DFT results

monoclinic Bi10O12(SeO4)3 (C2), native O interstitial (O_i), Δμ from equilibrium with the host's decomposition products by r2SCAN with HSE06 band edges (remark: further charges may be stable) => formation energy ΔEf with the Fermi level at the center of the bandgap 0.46 eV
rhombohedral ordered SrSe0.75S0.25 (R-3m), S antisite on the Se site (S_Se), 6c site at fractional coordinates (0, 0, 0.25), growth optimized for forming this defect by r2SCAN+rVV10 with HSE06 band edges => formation energy ΔEf with the Fermi level at the center of the bandgap 0.06 eV
3C-SiC (F-43m), interstitial Ru, in the growth that favours it most by r2SCAN with HSE06 band edges (remark: further charges may be stable) => formation energy ΔEf with the Fermi level at the center of the bandgap 7.19 eV
rhombohedral La2MgNiO6 (R-3), Ni vacancy defect (Vac_Ni), defect formation energy minimized over growth conditions by r2SCAN with HSE06 band edges (remark: further charges may be stable) => formation energy ΔEf with the Fermi level at the center of the bandgap 6.68 eV
monoclinic Mg2ZnS3 (Cc), Eu substituting for Zn (Eu_Zn), defect formation energy minimized over growth conditions by r2SCAN with HSE06 band edges => formation energy ΔEf with the Fermi level at the center of the bandgap 1.44 eV
cubic antiperovskite Ca3BiN, N antisite on the Bi site (N_Bi), defect formation energy minimized over growth conditions by r2SCAN with HSE06 band edges => formation energy ΔEf with the Fermi level at the center of the bandgap 2.18 eV
cubic Sr2NF (Fd-3m), Li substituting for Sr (Li_Sr), defect formation energy minimized over growth conditions by r2SCAN with HSE06 band edges (remark: further charges may be stable) => formation energy ΔEf with the Fermi level at the center of the bandgap 1.11 eV
tetragonal BaZnPF (P4/nmm), Al substituting for Zn (Al_Zn), defect formation energy minimized over growth conditions by r2SCAN with HSE06 band edges (remark: further charges may be stable) => formation energy ΔEf with the Fermi level at the center of the bandgap -0.38 eV
monoclinic ordered Sr0.25Ca0.75HfO3 (Pm), Ca antisite on the Sr site (Ca_Sr), defect formation energy minimized over growth conditions by r2SCAN with HSE06 band edges => formation energy ΔEf with the Fermi level at the center of the bandgap -0.05 eV
monoclinic Zn2Sn2As3N (C2), Tb substituting for Zn (Tb_Zn), Δμ from equilibrium with the host's decomposition products by r2SCAN with HSE06 band edges => formation energy ΔEf with the Fermi level at the center of the bandgap 1.72 eV
orthorhombic TiSnO4 (Cmmm), O vacancy defect (Vac_O), 4j site at (0, 0.19, 0.5), most favorable growth conditions for the defect by r2SCAN with HSE06 band edges (remark: further charges may be stable; By its imaginary polar vibration the perfect crystal would distort at 0 K, and these numbers are for the undistorted form) => formation energy ΔEf with the Fermi level at the center of the bandgap -0.60 eV
cubic Bi3Al5O12 (Ia-3d), Bi vacancy defect (Vac_Bi), defect formation energy minimized over growth conditions by r2SCAN with HSE06 band edges (remark: further charges may be stable) => formation energy ΔEf with the Fermi level at the center of the bandgap -0.09 eV